Simulation summary

| Compound | Space group | Method | Result |
|---|---|---|---|
| Hg2In2PaI6 | No. 12 | r2SCAN+rVV10 | occupation n_5f per Pa atom 1.8; centre of gravity of the occupied Pa 5f states with respect to the top of the valence band -0.85 eV; occupation n_5p per I atom 5.2; centre of gravity of the occupied I 5p states with respect to the top of the valence band -2.85 eV |
| C8H7CuIN3 | P-1 | r2SCAN+rVV10 | occupation n_3d per Cu atom 9.7; centre of gravity of the occupied Cu 3d states with respect to the top of the valence band -0.97 eV; occupation n_2p per C atom 2.5; centre of gravity of the occupied C 2p states with respect to the top of the valence band -6.33 eV; occupation n_2p per N atom 3.5; centre of gravity of the occupied N 2p states with respect to the top of the valence band -6.47 eV |
| LaIrPdGe2 | No. 129 | DFT-r2SCAN | occupation n_5d per La atom 2.1; mean energy of the filled lanthanum 5d states measured from the Fermi level -2.82 eV; occupation n_4f per La atom 0.2; mean energy of the filled lanthanum 4f states measured from the Fermi level -2.12 eV; occupation n_5d per Ir atom 8.0; mean energy of the filled iridium 5d states measured from the Fermi level -3.16 eV |
| KAl3Si3O10(OH)2 | No. 9 | DFT-r2SCAN | occupation n_3p per Si atom 0.9; centre of gravity of the occupied Si 3p states with respect to the top of the valence band -4.86 eV; occupation n_2p per O atom 5.2; centre of gravity of the occupied O 2p states with respect to the top of the valence band -2.84 eV |